We ran DFT (PBEsol) on RuCuAl2 in R3m and found that its bulk modulus B0 is 150 GPa.